Calculations on USnS3 (No. 62) with DFT-HSE06 yield a theoretical bandgap of 2.06 eV.